First-principles data

CaGeSeO6 [P-31c, no. 163], evaluated at temperature T = 300 K by r2SCAN meta-GGA => median speed (heat carriers along the best direction) 3.2 km/s, median lifetime (heat carriers along the best direction) 9.7 ps
MgWO4 (magnesium wolframate) [C2/c, no. 15], evaluated at temperature T = 300 K by r2SCAN+rVV10 => median speed (heat carriers along the worst direction) 1.4 km/s, median lifetime (heat carriers along the worst direction) 17 ps
WMoSe3S [P-6m2, no. 187], evaluated at temperature T = 300 K by r2SCAN+rVV10 => median speed (heat carriers along the worst direction) 1.4 km/s, median lifetime (heat carriers along the worst direction) 140 ps
CeOCl (cerium(III) oxychloride) [P4/nmm, no. 129], evaluated at temperature T = 600 K by r2SCAN+U => median speed (heat carriers along the worst direction) 1.6 km/s, median lifetime (heat carriers along the worst direction) 4.7 ps
LiMn3(HSeO3)6(SeO3)2 [R-3, no. 148], evaluated at temperature T = 300 K by r2SCAN+U => median speed (heat carriers) 2.1 km/s
O'3-NaNiO2 [C2/m], at 600 K by r2SCAN+U => median speed (heat carriers along the worst direction) 2.4 km/s, median lifetime (heat carriers along the worst direction) 3.7 ps
MnMoSe4 [P-6m2, no. 187], evaluated at temperature T = 300 K by r2SCAN+rVV10 => median speed (heat carriers along the worst direction) 1.3 km/s, median lifetime (heat carriers along the worst direction) 130 ps
In2Se3 [Imm2], at 600 K by r2SCAN+rVV10 => median speed (heat carriers along the best direction) 1.3 km/s, median lifetime (heat carriers along the best direction) 4.8 ps